Simulation summary

| Compound | Theory | Remark | n (λ = 1550 nm) |
|---|---|---|---|
| amorphous As31Sb28Si7Se34 | r2SCAN with HSE06's shift | a learned potential made the glass | 4.025 |
| Ga₃GeSe₆ glass | r2SCAN with HSE06's shift | a learned potential made the glass | 2.603 |
| GeTeSe glass (atomic ratio Ge:Te:Se = 33:39:28) | r2SCAN with HSE06's shift | a learned potential made the glass | 3.508 |
| amorphous In11Te89 | r2SCAN with HSE06's shift | a learned potential made the glass | 4.635 |
| GeTeSe glass (atomic ratio Ge:Te:Se = 11:5:84) | r2SCAN with HSE06's shift | a learned potential made the glass | 2.637 |
| GeTeSe glass (atomic ratio Ge:Te:Se = 18:32:50) | r2SCAN with HSE06's shift | a learned potential made the glass | 3.071 |
| GeTeS glass (atomic ratio Ge:Te:S = 15:17:68) | r2SCAN with HSE06's shift | a learned potential made the glass | 2.445 |